Calculations on Cu3AsTe4 (space group I-42m) with PET-OMat-S (machine-learned potential) yield a unit cell volume (Z = 2) of 434.8 Å³. Calculations on Mg2Cd3AgCu2 (space group C222) with DFT-HSE06 yield a unit cell volume of 285.9 Å³, a number of atoms in the cell of 16 and a volume per atom of 17.87 Å³. Calculations on MgAl2HfO6 (space group R3) with DFT-HSE06 yield a unit cell volume (hexagonal axes, Z = 3) of 289.8 Å³. With BLYP, we obtain for La4GaSb (space group C2/c) a unit cell volume (Z = 4) of 829.5 Å³. With PET-OMAD-S+D3(BJ) (machine-learned potential), we obtain for Sn2HfS6 (space group P-3m1) a unit cell volume (Z = 1) of 187.4 Å³. With DFT-PBEsol, we obtain for MnPtPdNi (space group Pmmm) a unit cell volume of 52.91 Å³, a number of formula units Z of 1 and a volume per atom of 13.23 Å³. With DFT-r2SCAN, we obtain for LiIn (space group Pm-3m) a unit cell volume (2 atoms) of 38.10 Å³ and a volume per atom of 19.05 Å³. With EAM (force field), we obtain for AlCu (space group R-3m) (remark: doubtful: it relaxed to a cell whose proportions differ from the given one's by over 8%) a unit cell volume (hexagonal axes, 6 atoms) of 86.50 Å³. Calculations on CaZnIn5 (space group P4/mmm) with AM05 yield a unit cell volume (Z = 1) of 171.0 Å³. Calculations on Ba2Pd3P3 (space group Immm) with MACE-MPA-0 (machine-learned potential) yield a unit cell volume of 673.1 Å³ and a number of formula units Z of 4. Calculations on Pd2Au7In3 (space group P4/mmm) with DFT-r2SCAN yield a unit cell volume (12 atoms) of 213.6 Å³ and a volume per atom of 17.80 Å³. Calculations on Ba4Nd2Cu2O9 (space group P-4n2) with r2SCAN+U yield a unit cell volume of 555.6 Å³ and a number of atoms in the cell of 34. Calculations on LiNbOsSn (space group F-43m) with rev-vdW-DF2 yield a unit cell volume (16 atoms) of 258.9 Å³. Calculations on rocksalt yttrium monoselenide (space group Fm-3m) with DFT-PBEsol yield a unit cell volume of 184.3 Å³ and a number of atoms in the cell of 8. With DFT-r2SCAN, we obtain for CaY3Si8 (space group P-4m2) a unit cell volume of 235.9 Å³ and a number of formula units Z of 1. With SevenNet-l3i5 (machine-learned potential), we obtain for Zn5HgSe3Te3 (space group P3m1) a unit cell volume (12 atoms) of 333.8 Å³.